Within r2SCAN, As2GaTl (P4/mmm, tetragonal) is found to have a cell volume of 93.36 Å³ and a number of atoms in the cell of 4.
Within SevenNet-l3i5 (machine-learned potential), Fe2Co3Ge (P-3m1) is found to have a cell volume of 139.8 Å³ and a number of atoms in the cell of 12.
Within PET-MAD-S 1.6+D3(BJ) (machine-learned potential), Cl2Se3 (P21/c, monoclinic) is found to have a cell volume (20 atoms) of 524.7 Å³.
GeO2 (Pa-3) was studied in MACE-MPA-0 (machine-learned potential), where its cell volume (12 atoms) equals 108.5 Å³.
CoPd (R-3m, rhombohedral) was studied in PBE, where its cell volume (hexagonal axes) equals 81.14 Å³ and its number of atoms in the cell equals 6.
PbCdTe2 (R-3m) was studied in PBE, where its cell volume (hexagonal axes, Z = 3) equals 383.2 Å³.
GeC (germanium carbide) (P63/mmc, hexagonal) was studied in GFN1-xTB (tight binding) (remark: doubtful: it relaxed to a cell whose proportions differ from the given one's by over 8%), where its cell volume equals 82.64 Å³ and its number of atoms in the cell equals 4.
Within r2SCAN, TlCa3InTe4 (P4/nmm) is found to have a cell volume (18 atoms) of 582.8 Å³.
Within r²SCAN+rVV10, NaGaH4 (P31c) is found to have a cell volume (12 atoms) of 157.2 Å³.
GeSiW (I4mm, tetragonal) was studied in r2SCAN, where its cell volume (6 atoms) equals 85.35 Å³.
Within PET-OMAD-S (machine-learned potential), C3MoNbW (Cm, monoclinic) is found to have a cell volume of 127.0 Å³ and a number of formula units Z of 2.
Within r2SCAN, Mg8Ga3Sn3 (P-1) is found to have a cell volume (Z = 1) of 299.6 Å³.
Within r²SCAN+rVV10, ordered WS0.5Se1.5 (P3m1, trigonal) is found to have a cell volume (6 atoms) of 119.9 Å³.
CrRe4Si3 (I4/mcm, tetragonal) was studied in SevenNet-0 (machine-learned potential), where its cell volume (32 atoms) equals 433.3 Å³.
Pb2InNpBr8 (P2/m) was studied in r²SCAN+rVV10, where its cell volume (Z = 1) equals 441.4 Å³ and its volume per atom equals 36.78 Å³.
Within r2SCAN, PbFCl-type barium hydride chloride is found to have a cell volume of 140.2 Å³, a number of atoms in the cell of 6 and a volume per atom of 23.36 Å³.